Calculations on cubic Laves phase ScNi2 with r2SCAN yield a ρ of 6.71 g/cc, an energy relative to the most stable decomposition products of -65 meV/atom, a cohesive energy (E_coh) of 4.93 eV/atom and a density of states at the Fermi energy of 0.63 per eV per atom.

Calculations on NiCN2 [#63] with PBEsol yield a unit cell dimension a of 3.070 Å, a unit cell dimension b of 5.263 Å and a c-axis length of 9.193 Å.